Computed values

According to r²SCAN, quasi-harmonic to first order, at constant pressure, with the electrons' part, if any, CaYBiSe4 (P2/m) has a heat capacity at constant pressure at 300 K by r2SCAN of 170.8 J/(mol K).
At the r2SCAN level, AlTa4Se8 (F-43m) shows an energy above hull of 0.0 meV/atom, a cohesive energy of 5.21 eV/atom, a states at Fermi level of 0.55 per eV per atom, an unenhanced Sommerfeld coefficient of 16.9 mJ/(mol K²), a density of 8.08 g/cm³ and a formation energy with spin-orbit coupling of -0.932 eV/atom.
At the r2SCAN level, KSr3(CO3)4 (R32) shows an energy above hull of 83 meV/atom, a cohesive energy of 5.70 eV/atom, a states at Fermi level of 0.62 per eV per atom, an unenhanced Sommerfeld coefficient of 29.2 mJ/(mol K²) and a density of 2.93 g/cm³.
At the r2SCAN level, NdPS (Pnma) shows an isochoric heat capacity (50 K) of 15.9 J/(mol K), an isochoric heat capacity (100 K) of 39.6 J/(mol K), an isochoric heat capacity (200 K) of 60.9 J/(mol K), an isochoric heat capacity (298 K) of 67.8 J/(mol K), an isochoric heat capacity (600 K) of 72.9 J/(mol K) and an isochoric heat capacity (1000 K) of 74.1 J/(mol K).
At the r2SCAN level, ordered Mg0.25Cd0.25Zn0.5O (I-42m) shows a vibrational entropy (50 K) of 4.0 J/(mol K), a vibrational entropy (100 K) of 12.6 J/(mol K), a vibrational entropy (200 K) of 29.6 J/(mol K), a vibrational entropy (298 K) of 44.0 J/(mol K), a vibrational entropy (600 K) of 74.6 J/(mol K) and a vibrational entropy (1000 K) of 99.0 J/(mol K).
At the r2SCAN level, Y3Mg2Ir2PdZn (Amm2) shows an energy above hull of 3 meV/atom, a cohesive energy of 4.69 eV/atom, a states at Fermi level of 0.68 per eV per atom, an unenhanced Sommerfeld coefficient of 14.40 mJ/(mol K²), a density of 7.98 g/cm³ and a formation energy with spin-orbit coupling of -0.716 eV/atom.
According to r2SCAN, YNi2Al2 (I4/mmm) has an energy above hull of 46 meV/atom, a cohesive energy of 4.72 eV/atom, a states at Fermi level of 0.65 per eV per atom, an unenhanced Sommerfeld coefficient of 7.60 mJ/(mol K²) and a density of 5.36 g/cm³.
At the PBEsol+DMFT level, HfV3N2 (Amm2) shows an electronic heat capacity coefficient γ of 18.330 mJ/(mol K²).
According to r2SCAN, AgRh2Se4 (Fd-3m) has an energy above hull of 6 meV/atom, a cohesive energy of 3.85 eV/atom, a states at Fermi level of 0.74 per eV per atom, an unenhanced Sommerfeld coefficient of 12.18 mJ/(mol K²) and a density of 7.06 g/cm³.
At the r2SCAN level, Mn2PdCuSb2 (R3m) shows an energy above hull of 3 meV/atom, a cohesive energy of 3.57 eV/atom, a states at Fermi level of 0.19 per eV per atom, an unenhanced Sommerfeld coefficient of 2.70 mJ/(mol K²), a density of 7.45 g/cm³ and a formation energy with spin-orbit coupling of -0.311 eV/atom.
According to PET-MAD, harmonic, on a structure that the potential relaxed and DFT didn't, HfTi2N4 (C2/m) has a ratio of the lowest phonon gap's upper edge to its lower (1 if there is no gap) by a learned potential of 1, a zero-point energy by a learned potential of 78.3 meV per atom and a vibrational entropy at 298 K by a learned potential of 109.9 J/(mol K).
At the r2SCAN level, Ca3Cu2Ga2 (Pbcm) shows an energy above hull of 1 meV/atom, a cohesive energy of 3.18 eV/atom, a states at Fermi level of 0.47 per eV per atom, an unenhanced Sommerfeld coefficient of 7.77 mJ/(mol K²) and a density of 4.18 g/cm³.
At the r²SCAN+U level, Cu8O7 (I-4m2) shows an energy above hull of 98 meV/atom, a states at Fermi level of 0.13 per eV per atom, an unenhanced Sommerfeld coefficient of 4.5 mJ/(mol K²) and a density of 6.11 g/cm³.
At the r2SCAN level, CoPtGe2 (P21/m) shows an energy above hull of 0.0 meV/atom, a cohesive energy of 4.85 eV/atom, a states at Fermi level of 0.19 per eV per atom, an unenhanced Sommerfeld coefficient of 1.76 mJ/(mol K²), a density of 11.36 g/cm³ and a formation energy with spin-orbit coupling of -0.299 eV/atom.
At the r2SCAN level, InGa2Sn2 (P4/mbm) shows an energy above hull of 169 meV/atom, a cohesive energy of 2.75 eV/atom, a states at Fermi level of 0.48 per eV per atom, an unenhanced Sommerfeld coefficient of 5.70 mJ/(mol K²), a density of 6.80 g/cm³ and a formation energy with spin-orbit coupling of 0.171 eV/atom.
According to PBEsol+DMFT, Hf2NbTe2 (I4/mmm) has an electronic heat capacity coefficient γ of 5.405 mJ/(mol K²).
According to PBEsol+DMFT, TiNbAlN (P-6m2) has an electronic heat capacity coefficient γ of 4.732 mJ/(mol K²).
According to PBEsol+DMFT, Ti3TaC (Pm-3m) has an electronic heat capacity coefficient γ of 12.295 mJ/(mol K²).
At the PBEsol+DMFT level, Fe2CuAl3 (P4/mmm) (-1.5% axial strain in the [110] direction) shows an electronic heat capacity coefficient γ of 18.180 mJ/(mol K²).
According to PBEsol, SbNO (I212121) has a lowest optical phonon at the zone centre (negative if imaginary) of 138.4 cm⁻¹, a heat capacity at constant pressure at 300 K of 56.34 J/(mol K) and an entropy at 298.15 K of 72.06 J/(mol K).
At the r2SCAN level, LaInSn6 (P4/mmm) shows an energy above hull of 140 meV/atom, a cohesive energy of 3.39 eV/atom, a states at Fermi level of 0.42 per eV per atom, an unenhanced Sommerfeld coefficient of 7.92 mJ/(mol K²), a density of 7.31 g/cm³ and a formation energy with spin-orbit coupling of -0.157 eV/atom.
At the PBEsol+DMFT level, Lu2FeGaC (P4/mmm) shows an electronic heat capacity coefficient γ of 11.390 mJ/(mol K²).
According to r2SCAN, YRuZn (Imma) has an energy above hull of 2 meV/atom, a cohesive energy of 4.35 eV/atom, a states at Fermi level of 0.62 per eV per atom, an unenhanced Sommerfeld coefficient of 4.38 mJ/(mol K²) and a density of 7.91 g/cm³.
According to r2SCAN, ZrGeO4 (I4_1/a) has a mean linear thermal expansion coefficient at 300 K of 4.293 10⁻⁶/K, a mean Grüneisen parameter at 300 K of 1.029, a heat capacity at constant pressure at 300 K of 107.34 J/(mol K) and an entropy at 298.15 K of 93.24 J/(mol K).
According to r²SCAN+rVV10, Cd3BeTe4 (P-43m) has a vibrational entropy (50 K) of 68.0 J/(mol K), a vibrational entropy (100 K) of 151.2 J/(mol K), a vibrational entropy (200 K) of 264.8 J/(mol K), a vibrational entropy (298 K) of 338.4 J/(mol K), a vibrational entropy (600 K) of 473.6 J/(mol K) and a vibrational entropy (1000 K) of 574.4 J/(mol K).
According to PBEsol+DMFT, Ba4Rh2AuZn (P-6m2) has an electronic heat capacity coefficient γ of 15.072 mJ/(mol K²).
According to PET-OMAD-S (machine-learned potential), B33 ZrNi (Cmcm) has a lowest optical phonon at the zone centre (negative if imaginary) of 123.0 cm⁻¹, a mean linear thermal expansion coefficient at 300 K of 9.885 10⁻⁶/K, a mean Grüneisen parameter at 300 K of 1.598, a heat capacity at constant pressure at 300 K of 48.16 J/(mol K) and an entropy at 298.15 K of 68.34 J/(mol K).
According to r2SCAN, Cr3Si-type Mo3Si has a vibrational entropy (50 K) of 3.6 J/(mol K), a vibrational entropy (100 K) of 22.4 J/(mol K), a vibrational entropy (200 K) of 66.4 J/(mol K), a vibrational entropy (298 K) of 100.4 J/(mol K), a vibrational entropy (600 K) of 166.0 J/(mol K) and a vibrational entropy (1000 K) of 216.0 J/(mol K). As measured, it has a standard entropy of 106.3 J/(mol K) (single crystal, 298 K).
According to r2SCAN, Nb2PtN (Cmcm) has an energy above hull of 49 meV/atom, a cohesive energy of 6.81 eV/atom, a states at Fermi level of 0.43 per eV per atom, an unenhanced Sommerfeld coefficient of 4.04 mJ/(mol K²), a density of 12.03 g/cm³ and a formation energy with spin-orbit coupling of -0.974 eV/atom.
According to r2SCAN, Sc3SiN (P4/mbm) has an energy above hull of 66 meV/atom, a cohesive energy of 5.55 eV/atom, a states at Fermi level of 0.60 per eV per atom, an unenhanced Sommerfeld coefficient of 7.10 mJ/(mol K²) and a density of 3.60 g/cm³.
At the r²SCAN+rVV10 level, Na3YBr6 (P2_1/c) shows a vibrational entropy (50 K) of 89 J/(mol K), a vibrational entropy (100 K) of 205 J/(mol K), a vibrational entropy (200 K) of 357 J/(mol K), a vibrational entropy (298 K) of 453 J/(mol K), a vibrational entropy (600 K) of 624 J/(mol K) and a vibrational entropy (1000 K) of 751 J/(mol K).
According to r2SCAN, M'-type LuTaO4 has a mean linear thermal expansion coefficient at 300 K of 9.765 10⁻⁶/K, a mean Grüneisen parameter at 300 K of 1.480, a heat capacity at constant pressure at 300 K of 114.84 J/(mol K) and an entropy at 298.15 K of 119.64 J/(mol K).